## InAl3O6 (space group R32)
PET-OMAD-S+D3(BJ) (machine-learned potential) results
unit cell volume (hexagonal axes): 564.1 Å³
number of formula units Z: 6

## Ti₅Co₅Sn₂C₃ (space group I4/mmm)
r²SCAN results
unit cell volume (Z = 4): 736.2 Å³
volume per atom: 12.27 Å³

## ScSbS₃ (space group R-3)
r²SCAN+rVV10 results
unit cell volume (hexagonal axes): 699.3 Å³
number of formula units Z: 6

## TiSnZrS₆ (space group P-31c)
rev-vdW-DF2 results
unit cell volume: 389.4 Å³
number of formula units Z: 2
volume per atom: 21.63 Å³

## Ga₃AlNAs₃ (space group Pmm2)
r²SCAN results
unit cell volume: 152.7 Å³
number of formula units Z: 1

## La₆RuTe₅ (space group C2/m)
r²SCAN+rVV10 results
unit cell volume: 800.4 Å³
number of formula units Z: 2
volume per atom: 33.35 Å³

## SrMn2F6 (space group P-31m)
PET-OMat-S (machine-learned potential) results
unit cell volume (9 atoms): 143.0 Å³

## NbPt₂Ag (space group P4/mmm)
r²SCAN results
unit cell volume: 65.65 Å³
number of atoms in the cell: 4

## MnP-type nickel monosilicide
GGA-PBEsol results
unit cell volume: 94.40 Å³
number of formula units Z: 4

## VCo₂Pt (space group P4/mmm)
SevenNet-0 (machine-learned potential) results
unit cell volume (Z = 1): 49.35 Å³

## Hf₄InGa (space group C2/m)
GGA-PBEsol results
unit cell volume: 241.7 Å³
number of formula units Z: 2

## PbNi₂V₂O₈ (lead nickel vanadate) (space group I4₁cd)
r²SCANh results
unit cell volume (Z = 8): 1245 Å³

## BiBr₂Cl (space group C2/m)
r²SCAN+rVV10 results
unit cell volume (16 atoms): 546.1 Å³

## hexagonal Pd2Ge (space group P-62m)
HSE results
unit cell volume: 134.2 Å³
number of atoms in the cell: 9

## Li₆Mn₂ON₂S (space group Pc)
r²SCAN results
unit cell volume: 273.6 Å³
number of formula units Z: 2

## trigonal Te (space group P3121)
DFT-LDA results
unit cell volume (3 atoms): 96.43 Å³
volume per atom: 32.14 Å³